First-principles data

AgBa$_2$P [R-3m] | r2SCAN | electron effective mass: 0.34 m_e
Mg$_5$CaAs$_4$ [P-3m1] | r2SCAN | electron effective mass: 0.42 m_e
InMnY$_3$S$_7$ [P6$_3$] | r2SCAN | electron effective mass: 2.30 m_e
Ti$_3$LiCl$_8$ [Cm] | r²SCAN+U+rVV10 | electron effective mass: 2.20 m_e
InScSrBr$_6$ [P-31c] | r²SCAN+rVV10 | electron effective mass: 2.60 m_e
In$_2$MgN$_2$ [R-3m] | r2SCAN | electron effective mass: 0.10 m_e
Li3Ni3IO8 [R-3m] | r²SCAN+U | electron effective mass: 0.71 m_e
TlBSe$_3$ [Cc] | r2SCAN | electron effective mass: 0.41 m_e
IrFeCl$_6$ [P-31c] | r²SCAN+U+rVV10 | electron effective mass: 44.00 m_e
BaLiOH [P4/nmm] | r²SCAN+D4 | electron effective mass: 0.48 m_e
CaRbCsCl$_4$ [I4mm] | LDA | electron effective mass: 0.40 m_e
CuGaI3Cl [P1] | r²SCAN+rVV10 | electron effective mass: 0.97 m_e